Simulation summary

At the r2SCAN+SOC level, ZnSO4 (I-4) shows a valence-band spin-splitting energy of 0.00 meV and a spin splitting of the conduction band of 0.00 meV.
At the r2SCAN+SOC level, Ba3CdSb2O9 (P-3m1) shows a valence-band spin-splitting energy of 0.00 meV, a linear spin-splitting coefficient for holes of 0.00 eV Å, a spin splitting of the conduction band of 0.00 meV and a spin-splitting coefficient α for conduction electrons of 0.00 eV Å.
At the r2SCAN+SOC level, TlSbP2S6 (P21) shows a valence-band spin-splitting energy of 0.00 meV, a linear spin-splitting coefficient for holes of 0.06 eV Å and a spin splitting of the conduction band of 120 meV.
At the r2SCAN+SOC level, RbLiPdF6 (P312) shows a valence-band spin-splitting energy of 49 meV and a spin splitting of the conduction band of 6 meV.
At the r2SCAN+SOC level, Rb5AuI4 (I4/mmm) shows a valence-band spin-splitting energy of 0.00 meV, a linear spin-splitting coefficient for holes of 0.00 eV Å, a spin splitting of the conduction band of 0.00 meV and a spin-splitting coefficient α for conduction electrons of 0.00 eV Å.
According to r2SCAN+SOC, C11H14BrKN4O2Pt (C2/m) has a valence-band spin-splitting energy of 0.00 meV, a linear spin-splitting coefficient for holes of 0.00 eV Å, a spin splitting of the conduction band of 0.00 meV and a spin-splitting coefficient α for conduction electrons of 0.00 eV Å.
According to r2SCAN+SOC, BCl3 (P63/m) has a valence-band spin-splitting energy of 0.00 meV, a linear spin-splitting coefficient for holes of 0.00 eV Å, a spin splitting of the conduction band of 0.00 meV and a spin-splitting coefficient α for conduction electrons of 0.00 eV Å.
According to r2SCAN+SOC, C21H24O11 (P1) has a valence-band spin-splitting energy of 3 meV and a spin splitting of the conduction band of 0.00 meV.
According to r2SCAN+SOC, Ba2Zn2As2O (C2/m) has a valence-band spin-splitting energy of 0.00 meV, a linear spin-splitting coefficient for holes of 0.00 eV Å, a spin splitting of the conduction band of 0.00 meV and a spin-splitting coefficient α for conduction electrons of 0.00 eV Å.
According to r2SCAN+SOC, PbS3O10 (Pbcn) has a valence-band spin-splitting energy of 0.00 meV, a linear spin-splitting coefficient for holes of 0.00 eV Å, a spin splitting of the conduction band of 0.00 meV and a spin-splitting coefficient α for conduction electrons of 0.00 eV Å.
According to r2SCAN+SOC, C12H14Br2N2O4Zn (P-1) has a valence-band spin-splitting energy of 0.00 meV, a linear spin-splitting coefficient for holes of 0.00 eV Å, a spin splitting of the conduction band of 0.00 meV and a spin-splitting coefficient α for conduction electrons of 0.00 eV Å.
At the r2SCAN+SOC level, C24H10Cr2F4O10P2 (P-1) shows a valence-band spin-splitting energy of 0.00 meV, a linear spin-splitting coefficient for holes of 0.00 eV Å, a spin splitting of the conduction band of 0.00 meV and a spin-splitting coefficient α for conduction electrons of 0.00 eV Å.
At the r2SCAN+SOC level, C14H16N2O3 (P-1) shows a valence-band spin-splitting energy of 0.00 meV, a linear spin-splitting coefficient for holes of 0.00 eV Å, a spin splitting of the conduction band of 0.00 meV and a spin-splitting coefficient α for conduction electrons of 0.00 eV Å.
According to r2SCAN+SOC, KCrS3 (Immm) has a valence-band spin-splitting energy of 0.00 meV, a linear spin-splitting coefficient for holes of 0.00 eV Å, a spin splitting of the conduction band of 0.00 meV and a spin-splitting coefficient α for conduction electrons of 0.00 eV Å.
At the r2SCAN+SOC level, LiCd2(SeO3)2(OH) (P21/c) shows a valence-band spin-splitting energy of 0.00 meV, a linear spin-splitting coefficient for holes of 0.00 eV Å, a spin splitting of the conduction band of 0.00 meV and a spin-splitting coefficient α for conduction electrons of 0.00 eV Å.
At the r2SCAN+SOC level, Ti2O(AsO4)2·H2O (C2) shows a valence-band spin-splitting energy of 0.00 meV and a spin splitting of the conduction band of 22 meV.
At the r2SCAN+SOC level, CoPSe (Pbca) shows a valence-band spin-splitting energy of 0.00 meV, a linear spin-splitting coefficient for holes of 0.00 eV Å, a spin splitting of the conduction band of 0.00 meV and a spin-splitting coefficient α for conduction electrons of 0.00 eV Å.
At the r2SCAN+SOC level, C12H4Br4O2 (P21/c) shows a valence-band spin-splitting energy of 0.00 meV, a linear spin-splitting coefficient for holes of 0.00 eV Å, a spin splitting of the conduction band of 0.00 meV and a spin-splitting coefficient α for conduction electrons of 0.00 eV Å.
At the r2SCAN+SOC level, C9H9ClN4O (P-1) shows a valence-band spin-splitting energy of 0.00 meV, a linear spin-splitting coefficient for holes of 0.00 eV Å, a spin splitting of the conduction band of 0.00 meV and a spin-splitting coefficient α for conduction electrons of 0.00 eV Å.
At the r2SCAN+SOC level, La(HCO2)3 (R3m) shows a valence-band spin-splitting energy of 3 meV, a spin splitting of the conduction band of 0.00 meV and a spin-splitting coefficient α for conduction electrons of 0.06 eV Å.
According to r2SCAN+SOC, SrCu2GeS4 (C2) has a valence-band spin-splitting energy of 0.00 meV, a linear spin-splitting coefficient for holes of 0.05 eV Å and a spin splitting of the conduction band of 0.00 meV.
At the r2SCAN+SOC level, RbNaMgP2O7 (Pna21) shows a valence-band spin-splitting energy of 0.00 meV and a spin splitting of the conduction band of 0.00 meV.
According to r2SCAN+SOC, Na3Tl(PO4)2 (C2/m) has a valence-band spin-splitting energy of 0.00 meV, a linear spin-splitting coefficient for holes of 0.00 eV Å, a spin splitting of the conduction band of 0.00 meV and a spin-splitting coefficient α for conduction electrons of 0.00 eV Å.
According to r2SCAN+SOC, CaAg2(CO3)2 (R-3) has a valence-band spin-splitting energy of 0.00 meV, a linear spin-splitting coefficient for holes of 0.00 eV Å, a spin splitting of the conduction band of 0.00 meV and a spin-splitting coefficient α for conduction electrons of 0.00 eV Å.